Formula & Space group & Method & Near-Fermi-level density of states (DOS, window half-width ≈ 0.4 eV) [states/eV per atom] & Excess enthalpy over a mechanical mixture of P2/m ZrTiSe$_{2}$S$_{2}$ and P2/m ZrTiTe$_{2}$Se$_{2}$ [meV per atom] \\
\hline
Zr$_{2}$Ti$_{2}$Te$_{3}$Se$_{4}$S & Pm, monoclinic & rev-vdW-DF2 & 0.388 & 8.228 \\